HgCdS2 (#115), hole-type charge carriers by HSE06 with spin–orbit coupling => absolute Seebeck coefficient S(T = 900 K) at doping level N = 1e+18 cm⁻³ 721 μV K⁻¹, absolute Seebeck coefficient S(T = 900 K) at doping level N = 1e+19 cm⁻³ 526 μV K⁻¹, absolute Seebeck coefficient S(T = 900 K) at doping level N = 1e+20 cm⁻³ 329 μV K⁻¹, absolute Seebeck coefficient S(T = 900 K) at doping level N = 1e+21 cm⁻³ 148 μV K⁻¹
BaAu2Te2 (#141), conduction electrons by HSE06 with spin–orbit coupling => absolute Seebeck coefficient S(T = 900 K) at doping level N = 1e+18 cm⁻³ -574 μV K⁻¹, absolute Seebeck coefficient S(T = 900 K) at doping level N = 1e+19 cm⁻³ -377 μV K⁻¹, absolute Seebeck coefficient S(T = 900 K) at doping level N = 1e+20 cm⁻³ -189 μV K⁻¹
Sc3InS6 (#146), conduction electrons by r2SCAN with spin–orbit coupling => absolute Seebeck coefficient S(T = 900 K) at doping level N = 1e+18 cm⁻³ -734 μV K⁻¹, absolute Seebeck coefficient S(T = 900 K) at doping level N = 1e+19 cm⁻³ -535 μV K⁻¹, absolute Seebeck coefficient S(T = 900 K) at doping level N = 1e+20 cm⁻³ -337 μV K⁻¹, absolute Seebeck coefficient S(T = 900 K) at doping level N = 1e+21 cm⁻³ -141 μV K⁻¹
Ge2S3 (Pnma), electrons by HSE06 with spin–orbit coupling => absolute Seebeck coefficient S(T = 900 K) at doping level N = 1e+18 cm⁻³ -512 μV K⁻¹, absolute Seebeck coefficient S(T = 900 K) at doping level N = 1e+19 cm⁻³ -506 μV K⁻¹, absolute Seebeck coefficient S(T = 900 K) at doping level N = 1e+20 cm⁻³ -311 μV K⁻¹, absolute Seebeck coefficient S(T = 900 K) at doping level N = 1e+21 cm⁻³ -119 μV K⁻¹
Ag2B2Se3S (#5), hole-type charge carriers by HSE06 with spin–orbit coupling => absolute Seebeck coefficient S(T = 900 K) at doping level N = 1e+18 cm⁻³ 769 μV K⁻¹, absolute Seebeck coefficient S(T = 900 K) at doping level N = 1e+19 cm⁻³ 571 μV K⁻¹, absolute Seebeck coefficient S(T = 900 K) at doping level N = 1e+20 cm⁻³ 376 μV K⁻¹, absolute Seebeck coefficient S(T = 900 K) at doping level N = 1e+21 cm⁻³ 194 μV K⁻¹
BaSb2B2O7 (#155), hole-type charge carriers by HSE06 with spin–orbit coupling => absolute Seebeck coefficient S(T = 900 K) at doping level N = 1e+18 cm⁻³ 668 μV K⁻¹, absolute Seebeck coefficient S(T = 900 K) at doping level N = 1e+19 cm⁻³ 470 μV K⁻¹, absolute Seebeck coefficient S(T = 900 K) at doping level N = 1e+20 cm⁻³ 275 μV K⁻¹, absolute Seebeck coefficient S(T = 900 K) at doping level N = 1e+21 cm⁻³ 103 μV K⁻¹
InB3O6 (#5), conduction electrons by HSE06 with spin–orbit coupling => absolute Seebeck coefficient S(T = 900 K) at doping level N = 1e+18 cm⁻³ -574 μV K⁻¹, absolute Seebeck coefficient S(T = 900 K) at doping level N = 1e+19 cm⁻³ -377 μV K⁻¹, absolute Seebeck coefficient S(T = 900 K) at doping level N = 1e+20 cm⁻³ -190 μV K⁻¹
Y2Hf2O5S2 (I4/mmm), electrons by HSE06 with spin–orbit coupling => absolute Seebeck coefficient S(T = 900 K) at doping level N = 1e+18 cm⁻³ -577 μV K⁻¹, absolute Seebeck coefficient S(T = 900 K) at doping level N = 1e+19 cm⁻³ -379 μV K⁻¹, absolute Seebeck coefficient S(T = 900 K) at doping level N = 1e+20 cm⁻³ -186 μV K⁻¹, absolute Seebeck coefficient S(T = 900 K) at doping level N = 1e+21 cm⁻³ -74 μV K⁻¹
CsGaHP3O10 (#5), hole-type charge carriers by HSE06 with spin–orbit coupling (remark: The holes are so heavy that they may hop rather than move in bands, which the calculation assumes) => absolute Seebeck coefficient S(T = 900 K) at doping level N = 1e+18 cm⁻³ 833 μV K⁻¹, absolute Seebeck coefficient S(T = 900 K) at doping level N = 1e+19 cm⁻³ 634 μV K⁻¹, absolute Seebeck coefficient S(T = 900 K) at doping level N = 1e+20 cm⁻³ 436 μV K⁻¹, absolute Seebeck coefficient S(T = 900 K) at doping level N = 1e+21 cm⁻³ 237 μV K⁻¹
AgSbTeO6 (#163), conduction electrons by HSE06 with spin–orbit coupling => absolute Seebeck coefficient S(T = 900 K) at doping level N = 1e+18 cm⁻³ -505 μV K⁻¹, absolute Seebeck coefficient S(T = 900 K) at doping level N = 1e+19 cm⁻³ -309 μV K⁻¹, absolute Seebeck coefficient S(T = 900 K) at doping level N = 1e+20 cm⁻³ -134 μV K⁻¹
Cd2TeSe (#122), hole-type charge carriers by HSE06 with spin–orbit coupling => absolute Seebeck coefficient S(T = 900 K) at doping level N = 1e+18 cm⁻³ 646 μV K⁻¹, absolute Seebeck coefficient S(T = 900 K) at doping level N = 1e+19 cm⁻³ 449 μV K⁻¹, absolute Seebeck coefficient S(T = 900 K) at doping level N = 1e+20 cm⁻³ 258 μV K⁻¹, absolute Seebeck coefficient S(T = 900 K) at doping level N = 1e+21 cm⁻³ 104 μV K⁻¹
BiIrTe (P213), holes by HSE06 with spin–orbit coupling => absolute Seebeck coefficient S(T = 900 K) at doping level N = 1e+18 cm⁻³ 350 μV K⁻¹, absolute Seebeck coefficient S(T = 900 K) at doping level N = 1e+19 cm⁻³ 458 μV K⁻¹, absolute Seebeck coefficient S(T = 900 K) at doping level N = 1e+20 cm⁻³ 276 μV K⁻¹, absolute Seebeck coefficient S(T = 900 K) at doping level N = 1e+21 cm⁻³ 108 μV K⁻¹
Li3NdSb2 (#164), hole-type charge carriers by r2SCAN with spin–orbit coupling (remark: The undoped crystal's own electrons and holes change the coefficient by 10 μV/K or more up to 10¹⁹ per cm³ at 300 K, up to 10²⁰ at 600 K and up to 10²⁰ at 900 K, and the second set's often at heavier doping and lower temperature too. Those values, of which some even have their sign reversed, hang on the overlap, and on giving electrons and holes the same relaxation time. r2SCAN can close a real gap. In the DFT code and without spin-orbit coupling, HSE06 gives these bands a gap of 0.07 eV) => absolute Seebeck coefficient S(T = 900 K) at doping level N = 1e+18 cm⁻³ -30 μV K⁻¹, absolute Seebeck coefficient S(T = 900 K) at doping level N = 1e+19 cm⁻³ -24 μV K⁻¹, absolute Seebeck coefficient S(T = 900 K) at doping level N = 1e+20 cm⁻³ 39 μV K⁻¹, absolute Seebeck coefficient S(T = 900 K) at doping level N = 1e+21 cm⁻³ 66 μV K⁻¹
AgTiVO5 (#15), hole-type charge carriers by r2SCAN with spin–orbit coupling (remark: The undoped crystal's own electrons and holes change the coefficient by 10 μV/K or more up to 10¹⁸ per cm³ at 900 K, and the second set's often at heavier doping and lower temperature too. Those values hang on the gap, and on giving electrons and holes the same relaxation time. r2SCAN usually makes a gap too narrow. HSE06 gives these bands a gap of 2.74 eV; The holes are so heavy that they may hop rather than move in bands, which the calculation assumes) => absolute Seebeck coefficient S(T = 900 K) at doping level N = 1e+18 cm⁻³ 795 μV K⁻¹, absolute Seebeck coefficient S(T = 900 K) at doping level N = 1e+19 cm⁻³ 624 μV K⁻¹, absolute Seebeck coefficient S(T = 900 K) at doping level N = 1e+20 cm⁻³ 426 μV K⁻¹, absolute Seebeck coefficient S(T = 900 K) at doping level N = 1e+21 cm⁻³ 224 μV K⁻¹
Na2Sb2(C2O4)F6 (C2/c), holes by r2SCAN with spin–orbit coupling => absolute Seebeck coefficient S(T = 900 K) at doping level N = 1e+18 cm⁻³ 782 μV K⁻¹, absolute Seebeck coefficient S(T = 900 K) at doping level N = 1e+19 cm⁻³ 584 μV K⁻¹, absolute Seebeck coefficient S(T = 900 K) at doping level N = 1e+20 cm⁻³ 386 μV K⁻¹, absolute Seebeck coefficient S(T = 900 K) at doping level N = 1e+21 cm⁻³ 191 μV K⁻¹
Pt2SeS (#115), hole-type charge carriers by HSE06 with spin–orbit coupling => absolute Seebeck coefficient S(T = 900 K) at doping level N = 1e+18 cm⁻³ 779 μV K⁻¹, absolute Seebeck coefficient S(T = 900 K) at doping level N = 1e+19 cm⁻³ 585 μV K⁻¹, absolute Seebeck coefficient S(T = 900 K) at doping level N = 1e+20 cm⁻³ 389 μV K⁻¹, absolute Seebeck coefficient S(T = 900 K) at doping level N = 1e+21 cm⁻³ 202 μV K⁻¹
NaBN2H6 (P21/c), electrons by HSE06 with spin–orbit coupling => absolute Seebeck coefficient S(T = 900 K) at doping level N = 1e+18 cm⁻³ -728 μV K⁻¹, absolute Seebeck coefficient S(T = 900 K) at doping level N = 1e+19 cm⁻³ -530 μV K⁻¹, absolute Seebeck coefficient S(T = 900 K) at doping level N = 1e+20 cm⁻³ -333 μV K⁻¹, absolute Seebeck coefficient S(T = 900 K) at doping level N = 1e+21 cm⁻³ -144 μV K⁻¹
AgGaTeS (#9), conduction electrons by HSE06 with spin–orbit coupling => absolute Seebeck coefficient S(T = 900 K) at doping level N = 1e+18 cm⁻³ -398 μV K⁻¹, absolute Seebeck coefficient S(T = 900 K) at doping level N = 1e+19 cm⁻³ -210 μV K⁻¹, absolute Seebeck coefficient S(T = 900 K) at doping level N = 1e+20 cm⁻³ -78 μV K⁻¹
K2AgP (#63), hole-type charge carriers by HSE06 with spin–orbit coupling => absolute Seebeck coefficient S(T = 900 K) at doping level N = 1e+18 cm⁻³ 812 μV K⁻¹, absolute Seebeck coefficient S(T = 900 K) at doping level N = 1e+19 cm⁻³ 614 μV K⁻¹, absolute Seebeck coefficient S(T = 900 K) at doping level N = 1e+20 cm⁻³ 417 μV K⁻¹, absolute Seebeck coefficient S(T = 900 K) at doping level N = 1e+21 cm⁻³ 224 μV K⁻¹
RbBiS2 (R-3m), electrons by HSE06 with spin–orbit coupling => absolute Seebeck coefficient S(T = 900 K) at doping level N = 1e+18 cm⁻³ -543 μV K⁻¹, absolute Seebeck coefficient S(T = 900 K) at doping level N = 1e+19 cm⁻³ -347 μV K⁻¹, absolute Seebeck coefficient S(T = 900 K) at doping level N = 1e+20 cm⁻³ -165 μV K⁻¹
Nb3TeCl7 (#164), hole-type charge carriers by HSE06 with spin–orbit coupling (remark: The holes are so heavy that they may hop rather than move in bands, which the calculation assumes) => absolute Seebeck coefficient S(T = 900 K) at doping level N = 1e+18 cm⁻³ 729 μV K⁻¹, absolute Seebeck coefficient S(T = 900 K) at doping level N = 1e+19 cm⁻³ 572 μV K⁻¹, absolute Seebeck coefficient S(T = 900 K) at doping level N = 1e+20 cm⁻³ 374 μV K⁻¹, absolute Seebeck coefficient S(T = 900 K) at doping level N = 1e+21 cm⁻³ 173 μV K⁻¹
Na3TaF8 (#15), conduction electrons by HSE06 with spin–orbit coupling (remark: The electrons are so heavy that they may hop rather than move in bands, which the calculation assumes) => absolute Seebeck coefficient S(T = 900 K) at doping level N = 1e+18 cm⁻³ -808 μV K⁻¹, absolute Seebeck coefficient S(T = 900 K) at doping level N = 1e+19 cm⁻³ -609 μV K⁻¹, absolute Seebeck coefficient S(T = 900 K) at doping level N = 1e+20 cm⁻³ -410 μV K⁻¹, absolute Seebeck coefficient S(T = 900 K) at doping level N = 1e+21 cm⁻³ -207 μV K⁻¹
KCa(CO3)F (#187), hole-type charge carriers by HSE06 with spin–orbit coupling => absolute Seebeck coefficient S(T = 900 K) at doping level N = 1e+18 cm⁻³ 737 μV K⁻¹, absolute Seebeck coefficient S(T = 900 K) at doping level N = 1e+19 cm⁻³ 539 μV K⁻¹, absolute Seebeck coefficient S(T = 900 K) at doping level N = 1e+20 cm⁻³ 340 μV K⁻¹, absolute Seebeck coefficient S(T = 900 K) at doping level N = 1e+21 cm⁻³ 144 μV K⁻¹
Sr2RhTaO6 (I4/m), electrons by HSE06 with spin–orbit coupling => absolute Seebeck coefficient S(T = 900 K) at doping level N = 1e+18 cm⁻³ -678 μV K⁻¹, absolute Seebeck coefficient S(T = 900 K) at doping level N = 1e+19 cm⁻³ -480 μV K⁻¹, absolute Seebeck coefficient S(T = 900 K) at doping level N = 1e+20 cm⁻³ -285 μV K⁻¹, absolute Seebeck coefficient S(T = 900 K) at doping level N = 1e+21 cm⁻³ -123 μV K⁻¹